Computed values

Sr₂NiSn₆ [P-3m1]
functional: DFT (r2SCAN)
E above hull: 61 meV atom⁻¹
cohesive energy: 3.48 eV atom⁻¹
total density of states (TDOS) at EF: 0.42 per eV per atom
unrenormalized Sommerfeld coefficient γ0: 9.00 mJ/(mol K²)
calculated density: 6.60 g/cm³
formation energy with SOC: -0.387 eV atom⁻¹

Ca₄Pt₇Ge₆ [Im-3m]
functional: DFT (r2SCAN)
E above hull: 0.0 meV atom⁻¹
cohesive energy: 5.09 eV atom⁻¹
total density of states (TDOS) at EF: 0.40 per eV per atom
unrenormalized Sommerfeld coefficient γ0: 15.8 mJ/(mol K²)
calculated density: 10.68 g/cm³
formation energy with SOC: -0.870 eV atom⁻¹